Calculated properties

[r²SCAN] Ta2ZnO6 (Pbcn): 0 K compliance matrix element S11 = 5.88 1/TPa, 0 K compliance matrix element S22 = 5.80 1/TPa, 0 K compliance matrix element S33 = 5.08 1/TPa, 0 K compliance matrix element S12 = -1.74 1/TPa, 0 K compliance matrix element S13 = -2.14 1/TPa, 0 K compliance matrix element S23 = -1.67 1/TPa
[r²SCAN] Ca3Al3SbSi2O14 (P321): elastic compliance sum S11 + S12 at 0 K = 5.23 1/TPa, 0 K compliance matrix element S13 = -1.77 1/TPa, 0 K compliance matrix element S33 = 5.42 1/TPa
[r²SCAN] Sr3ScRhO6 (R-3c): elastic compliance sum S11 + S12 at 0 K = 3.97 1/TPa, 0 K compliance matrix element S13 = -0.94 1/TPa, 0 K compliance matrix element S33 = 4.14 1/TPa
[r²SCAN] Al4CoLa (Pmma): 0 K compliance matrix element S11 = 7.41 1/TPa, 0 K compliance matrix element S22 = 6.61 1/TPa, 0 K compliance matrix element S33 = 8.46 1/TPa, 0 K compliance matrix element S12 = -2.01 1/TPa, 0 K compliance matrix element S13 = -1.46 1/TPa, 0 K compliance matrix element S23 = -1.98 1/TPa
[r2SCAN+rVV10] ordered Mg0.25Hg0.25Zn0.5Se (I-42m): elastic compliance sum S11 + S12 at 0 K = 17.1 1/TPa, 0 K compliance matrix element S13 = -10.9 1/TPa, 0 K compliance matrix element S33 = 26.4 1/TPa
[r²SCAN] cotunnite HfO2 (Pnma): 0 K compliance matrix element S11 = 2.83 1/TPa, 0 K compliance matrix element S22 = 3.61 1/TPa, 0 K compliance matrix element S33 = 3.31 1/TPa, 0 K compliance matrix element S12 = -0.91 1/TPa, 0 K compliance matrix element S13 = -1.08 1/TPa, 0 K compliance matrix element S23 = -0.78 1/TPa
[r²SCAN] InGaN2 (Pmc21): 0 K compliance matrix element S11 = 4.66 1/TPa, 0 K compliance matrix element S22 = 4.59 1/TPa, 0 K compliance matrix element S33 = 3.92 1/TPa, 0 K compliance matrix element S12 = -1.57 1/TPa, 0 K compliance matrix element S13 = -0.86 1/TPa, 0 K compliance matrix element S23 = -1.04 1/TPa
[r²SCAN] Ni2La3B2N3 (I4/mmm): elastic compliance sum S11 + S12 at 0 K = 4.75 1/TPa, 0 K compliance matrix element S13 = -2.50 1/TPa, 0 K compliance matrix element S33 = 7.27 1/TPa
[r²SCAN] Nb4CrS8 (P63/mmc): elastic compliance sum S11 + S12 at 0 K = 3.99 1/TPa, 0 K compliance matrix element S13 = -0.91 1/TPa, 0 K compliance matrix element S33 = 8.66 1/TPa
[r2SCAN+rVV10] Al2MnTe4 (I-42m): elastic compliance sum S11 + S12 at 0 K = 15.4 1/TPa, 0 K compliance matrix element S13 = -7.88 1/TPa, 0 K compliance matrix element S33 = 30.1 1/TPa
[r2SCAN+rVV10] BiF5 (I4/m): elastic compliance sum S11 + S12 at 0 K = 23.6 1/TPa, 0 K compliance matrix element S13 = -0.31 1/TPa, 0 K compliance matrix element S33 = 4.20 1/TPa
[r²SCAN] MoZrP (P-62m): elastic compliance sum S11 + S12 at 0 K = 2.49 1/TPa, 0 K compliance matrix element S13 = -0.91 1/TPa, 0 K compliance matrix element S33 = 3.59 1/TPa
[r2SCAN+U] MnScO3 (P63cm): elastic compliance sum S11 + S12 at 0 K = 3.19 1/TPa, 0 K compliance matrix element S13 = -1.06 1/TPa, 0 K compliance matrix element S33 = 3.37 1/TPa